Simulation summary

We ran GGA-PBEsol on C15 LaRh₂ and found that its electrical resistivity at 300 K is 27.7 μΩ cm.

We ran r2SCAN meta-GGA on orthorhombic Mn₄SnAs₃ (Pmmn) and found that its ρ is 6.45 g/cm3, its cohesion energy is 3.44 eV/atom and its total DOS at the Fermi energy is 0.37 per eV per atom.